Calculations on Ti6N2H [#162] with r2SCAN yield a calculated density of 4.76 g/cm3, a cohesive energy (E_coh) of 5.48 eV per atom and a Fermi-level density of states of 0.727 per eV per atom.
With HSE06, we obtain for tetragonal bismuth oxybromide a theoretical band gap of 3.0 eV. In the lab, it shows an optical gap of 2.7 eV (indirect, from absorption edge).